DFT results

crystal & space group & theory & conduction-band effective mass [m0] \\
\hline
Ba$_{8}$AsP$_{3}$Br$_{4}$ & #166 & r²SCAN+rVV10 & 0.47 \\